crystal & symmetry & system & theory & remark & total magnetic moment per atom [μB/atom] \\
\hline
Mg$_{2}$HfAs & P2/m, #10 & - & r2SCAN+rVV10 & - & 0.00 \\
VW$_{2}$MoCr & P2$_{1}$/m, #11 & - & r2SCAN meta-GGA & - & 0.00 \\
K$_{2}$LiVO$_{4}$ & C2/m, #12 & - & r2SCAN meta-GGA & - & 0.00 \\
C$_{8}$H$_{5}$CuN$_{7}$O$_{2}$ & P$\bar{1}$, #2 & - & r2SCAN+rVV10 & - & 0.04 \\
CdAl$_{4}$Sb$_{4}$S & R3m, #160 & - & HSE06 hybrid DFT & - & 0.00 \\
La$_{2}$Np$_{2}$O$_{9}$ & P$\bar{1}$, #2 & - & r2SCAN+U & - & 0.00 \\
CsBiGeS$_{4}$ & P2$_{1}$/c, #14 & - & r2SCAN+rVV10 & - & 0.00 \\
LiCo(CO$_{3}$)$_{2}$ & R$\bar{3}$, #148 & - & r2SCAN+U & - & 0.00 \\
InMnP & P4/nmm, #129 & at the lattice parameters of MgMnP & HSE06 hybrid DFT & - & 1.23 \\
Co1 N2 O1 Sr3 & P4/mmm & - & r2SCAN meta-GGA & - & 0.00 \\
MoFeNi$_{2}$ & I$\bar{4}$m2, #119 & - & r2SCAN meta-GGA & - & 0.26 \\
Ca$_{4}$Ru$_{2}$O$_{9}$ & P2$_{1}$/c, #14 & - & r2SCAN meta-GGA & - & 0.00 \\
LiFeV(PO4)2(OH)2 & P1 & - & r2SCAN+U & - & 0.00 \\
MnCo3Ge2 & P-3m1 & - & r2SCAN meta-GGA & - & 1.01 \\
SrCo$_{3}$Ga$_{2}$ & P6/mmm, #191 & - & HSE06 hybrid DFT & doubtful & 0.83 \\
Sc$_{4}$Te$_{5}$ & I4/m, #87 & - & r2SCAN+rVV10 & - & 0.00 \\